Calculated properties

According to PBEsol, GaAlO3 (R-3) has a unit cell volume (hexagonal axes) of 274.2 Å³ and a number of atoms in the cell of 30.
According to r2SCAN, sodium lithium sulfate (P63) has a volume of the unit cell (14 atoms) of 178.9 Å³ and a volume per atom of 12.78 Å³.
According to r2SCAN, Ti4RuPd (P4/mmm) has a conventional cell volume of 92.96 Å³ and a number of formula units Z of 1.
At the rVV10 level, Hg2PI2 (P-1) shows a unit cell volume of 332.4 Å³ and a number of atoms in the cell of 10.
At the r2SCAN level, BaBeTh2N4 (Cmcm) shows a unit-cell volume (Z = 4) of 532.8 Å³.
At the r2SCAN+rVV10 level, Cs4ZnP2 (R-3m) shows a unit cell volume (hexagonal axes, 21 atoms) of 877.0 Å³.
At the r2SCAN level, In4PTe3 (Pm-3m) shows a cell volume (8 atoms) of 223.0 Å³.
According to r2SCAN+U, cobalt sesquioxide (Fddd) has a conventional cell volume (80 atoms) of 734.4 Å³.
According to r2SCAN, Ag2HgBr2I2 (P1) has a cell volume V (7 atoms) of 245.9 Å³.
At the r2SCAN level, Lu3Cd (P63/mmc) shows a cell volume of 210.2 Å³ and a number of atoms in the cell of 8.
According to PBE, WMoN2 (P-3m1) has a volume of the unit cell of 40.67 Å³ and a number of formula units Z of 1.
At the HSE06 level, CaAlCH (P3m1) shows a unit cell volume of 51.16 Å³ and a number of formula units Z of 1.
According to LDA, NbSe2 (R-3m) has a cell volume V (hexagonal axes) of 188.4 Å³ and a number of formula units Z of 3.
At the PBEsol level, HfNbN2 (P4/mmm) shows a unit-cell volume (4 atoms) of 43.63 Å³ and a volume per atom of 10.91 Å³.
At the PBEsol level, Re3B (Cmcm) shows a cell volume V of 195.4 Å³, a number of formula units Z of 4 and a volume per atom of 12.21 Å³.
According to r2SCAN, CsAlTi2O6 (R3m) has a unit cell volume (hexagonal axes, Z = 6) of 838.2 Å³.
According to PBEsol, Sc2GaAl2N5 (Imm2) has a cell volume V of 241.4 Å³ and a number of formula units Z of 2.
At the AM05 level, Ta2W3Ti4 (P-3m1) shows a unit-cell volume (9 atoms) of 144.1 Å³.
At the r2SCAN level, ScMgSi (Pnma) shows a unit cell volume (Z = 4) of 228.5 Å³.
At the PBEsol level, Mg3LaZr2 (P4/mmm) shows a cell volume V (6 atoms) of 141.1 Å³.
At the HSE06 level, Na2PbGeCl6 (R3) shows a cell volume (hexagonal axes, Z = 3) of 900.1 Å³ and a volume per atom of 30.00 Å³.
At the PBEsol level, SrMg2InSn (I4mm) shows a volume of the conventional unit cell (10 atoms) of 273.0 Å³.
At the MEAM (force field) level, Fe4CoNi (Amm2) shows a unit cell volume (Z = 2) of 139.5 Å³ and a volume per atom of 11.63 Å³.
At the PBEsol level, Rb5Cd2As3 (I4/mmm) shows a cell volume (Z = 2) of 644.5 Å³.
At the r2SCAN+U level, MnNbO4 (I-4m2) shows a volume of the unit cell (12 atoms) of 148.1 Å³ and a volume per atom of 12.34 Å³.
At the r2SCAN level, CaScAl6 (P4/mmm) shows a unit cell volume (8 atoms) of 146.0 Å³.
At the r2SCAN+rVV10 level, Y2HfO5 (Cmcm) shows a cell volume of 492.5 Å³ and a number of atoms in the cell of 32.
According to r2SCAN, CuScO (R-3m) has a unit-cell volume (hexagonal axes, 18 atoms) of 256.3 Å³.
At the BLYP level, Ga2AlSbAs2 (Cm) shows a volume of the unit cell (12 atoms) of 324.6 Å³.
At the PET-OMAD-S (machine-learned potential) level, Y2ZnAl (P4/mmm) shows a unit cell volume of 89.04 Å³ and a number of atoms in the cell of 4.
At the PBEsol level, SrPbSiGeO6 (Pmmm) shows a volume of the conventional unit cell of 105.6 Å³ and a number of formula units Z of 1.
According to r2SCAN, MnFe3As4 (P21/m) has a cell volume of 235.2 Å³ and a number of atoms in the cell of 16.